1. Hf2Ge in I4/mcm, #140: r²SCAN+rVV10+SOC volume of the unit cell 227.6 Å³, number of atoms in the cell 12
2. TiSi in Cmmm: r2SCAN volume of the unit cell 57.72 Å³, number of atoms in the cell 4
3. TiMo4B15 in P-62m: PBE volume of the conventional unit cell 165.0 Å³, number of atoms in the cell 20
4. MnNi2CoB2 in Cm: PBEsol unit cell volume (12 atoms) 103.7 Å³
5. Cs2AgAuSe2 in P-6m2: vdW-DF3-opt1 conventional cell volume 186.5 Å³, number of formula units Z 1
6. ZnPbP8 in P21/m, #11: r2SCAN volume of the conventional unit cell (Z = 2) 427.6 Å³
7. GdNi2 in Fd-3m: r2SCAN volume of the unit cell (Z = 8) 364.8 Å³
8. Pb2ZrTiO6 in R3: HSE06 cell volume V (hexagonal axes) 571.2 Å³, number of atoms in the cell 30
9. PtTe in P63/mmc: SevenNet-l3i5 (machine-learned potential) conventional cell volume 89.26 Å³, number of atoms in the cell 4
10. MoNbNi in Ima2: vdW-DF3-opt2 volume of the conventional unit cell 175.7 Å³, number of atoms in the cell 12, volume per atom 14.64 Å³
11. La2PtAlSn2 in Imm2, #44: PET-OMAD-S (machine-learned potential) cell volume (12 atoms) 310.8 Å³
12. Sr2NbVO6 in C2/m, #12: r²SCAN+U conventional cell volume (Z = 4) 497.6 Å³